Computed values

Task: estimate the SevenNet-l3i5 (machine-learned potential) result for orthorhombic Y₂S₂Te in Immm, No. 71.
Answer: max. Γ phonon freq. (computed cell) 297.7 1/cm

Task: estimate the DFT (r2SCAN) result for rhombohedral BaMg₄AgIn₂ in R-3m, No. 166.
Answer: ρλ figure of merit along the worst transport axis 38.5 ×10⁻¹⁶ Ω m²

Task: estimate the DD-RSH-CAM result for N on O's site in La2MgPtO6 in P21/c (site 4e at 0.26 0.71 0.04).
Answer: (1+/0) CTL above the VBM 1.61 eV, (1+/0) CTL below the CBM 3.43 eV, (0/1−) CTL above the VBM 2.52 eV and (0/1−) CTL below the CBM 2.52 eV

Task: estimate the DFT (r2SCAN) result for Y3AuZn3 in Imm2.
Answer: plasma energy 3.56 eV, root-mean-square Fermi velocity 3.94 ×10⁵ m/s, λ × ρ_0 16.5 ×10⁻¹⁶ Ω m², lowest Drude plasma frequency 2.21 eV, max. plasma freq. 4.37 eV and best-axis ρλ 11.2 ×10⁻¹⁶ Ω m²

Q: What does SevenNet-0 (machine-learned potential) give for cubic Mg₃ZnN in Pm-3m, No. 221?
A: The cell volume per atom is 16.4 Å³/atom.

Q: What does DFT (r2SCAN) give for Sr2Ca3Pd2 in C2/m?
A: The stiffness coefficient c44 is 19.5 GPa, the stiffness coefficient c55 is 10.7 GPa, the stiffness coefficient c66 is 19.5 GPa, the stiffness coefficient c15 is -0.5 GPa, the stiffness coefficient c25 is -0.5 GPa and the stiffness coefficient c35 is 7.1 GPa.

Q: What does MACE-MPA-0 (machine-learned potential) give for cubic CaZrZnGa in F-43m, No. 216?
A: The cell volume per atom is 20.5 Å³/atom.

Task: estimate the r²SCAN+rVV10 result for orthorhombic GeSe₂ in Ibam, No. 72.
Answer: main component V_zz of the EFG tensor at Ge 1.42 ×10²¹ V/m², electric field gradient asymmetry η at the germanium nucleus 0.43, magnitude of the Ge quadrupole coupling constant 6.74 MHz, highest NQR transition frequency for Ge 1.11 MHz, main component V_zz of the EFG tensor at Se -40.7 ×10²¹ V/m² and electric field gradient asymmetry η at the selenium nucleus 0.45